InNbO4 in Pnc2 | r2SCAN meta-GGA | stiffness matrix element C44 60.5 GPa | stiffness matrix element C55 56.8 GPa | stiffness matrix element C66 92.2 GPa
ZnBeS2 in Cm | r2SCAN meta-GGA | stiffness matrix element C11 157 GPa | stiffness matrix element C12 45.1 GPa | stiffness matrix element C13 58.8 GPa | stiffness matrix element C22 150 GPa | stiffness matrix element C23 55.9 GPa | stiffness matrix element C33 151 GPa
FeMo2Se4 in P-1 | r2SCAN meta-GGA | stiffness matrix element C44 19.4 GPa | stiffness matrix element C55 21.1 GPa | stiffness matrix element C66 21.4 GPa | stiffness matrix element C14 1.9 GPa | stiffness matrix element C15 4.2 GPa | stiffness matrix element C16 -1.8 GPa
monoclinic Ag₂PdCr₂S₆ in C2/m | r2SCAN meta-GGA | stiffness matrix element C44 2.0 GPa | stiffness matrix element C55 6.9 GPa | stiffness matrix element C66 36.4 GPa | stiffness matrix element C15 8.4 GPa | stiffness matrix element C25 5.0 GPa | stiffness matrix element C35 27.4 GPa
monoclinic C₅H₈N₄O₃ in P2₁ | r2SCAN+rVV10 | stiffness matrix element C46 0.9 GPa
monoclinic AgPSe₃ in C2/m | r2SCAN+rVV10 (remark: elastically unstable) | stiffness matrix element C11 61.6 GPa | stiffness matrix element C12 25.0 GPa | stiffness matrix element C13 30.8 GPa | stiffness matrix element C22 44.5 GPa | stiffness matrix element C23 20.1 GPa | stiffness matrix element C33 45.8 GPa
CsNdCdTe3 in Cmcm | r2SCAN+rVV10 | stiffness matrix element C44 6.3 GPa | stiffness matrix element C55 17.1 GPa | stiffness matrix element C66 15.0 GPa
Ca2SiO4 in P21/m | r2SCAN meta-GGA | stiffness matrix element C44 51.4 GPa | stiffness matrix element C55 72.2 GPa | stiffness matrix element C66 58.6 GPa | stiffness matrix element C15 -30.6 GPa | stiffness matrix element C25 -13.8 GPa | stiffness matrix element C35 15.5 GPa
triclinic In(SeO₃)F in P1̄ | r2SCAN meta-GGA | stiffness matrix element C45 2.3 GPa | stiffness matrix element C46 -2.0 GPa | stiffness matrix element C56 2.3 GPa
orthorhombic Zr₂Co₂Zn in Immm | r2SCAN meta-GGA | stiffness matrix element C11 197 GPa | stiffness matrix element C12 107 GPa | stiffness matrix element C13 119 GPa | stiffness matrix element C22 240 GPa | stiffness matrix element C23 79.6 GPa | stiffness matrix element C33 221 GPa
tetragonal Pd₂Be in I4/mmm | r2SCAN meta-GGA | stiffness matrix element C11 333 GPa | stiffness matrix element C12 98.0 GPa | stiffness matrix element C13 127 GPa | stiffness matrix element C33 274 GPa | stiffness matrix element C44 67.6 GPa | stiffness matrix element C66 40.2 GPa
monoclinic Tl₂Cu₂Hf₃Se₈ in C2/m | r2SCAN+rVV10 | stiffness matrix element C11 42.6 GPa | stiffness matrix element C12 20.2 GPa | stiffness matrix element C13 17.3 GPa | stiffness matrix element C22 110 GPa | stiffness matrix element C23 19.0 GPa | stiffness matrix element C33 125 GPa
Li5ReO6 in C2/m | r2SCAN meta-GGA | stiffness matrix element C11 198 GPa | stiffness matrix element C12 47.0 GPa | stiffness matrix element C13 29.7 GPa | stiffness matrix element C22 213 GPa | stiffness matrix element C23 29.3 GPa | stiffness matrix element C33 225 GPa
monoclinic Sr₃Cu₂Si₄ in C2/m | r2SCAN meta-GGA | stiffness matrix element C46 -6.0 GPa
tetragonal LaZnAl₂Si in I4mm | r2SCAN meta-GGA | stiffness matrix element C11 121 GPa | stiffness matrix element C12 60.8 GPa | stiffness matrix element C13 68.4 GPa | stiffness matrix element C33 127 GPa | stiffness matrix element C44 57.5 GPa | stiffness matrix element C66 58.0 GPa
tetragonal CuAlGeS₄ in I4̄ | r2SCAN meta-GGA | stiffness matrix element C16 -0.4 GPa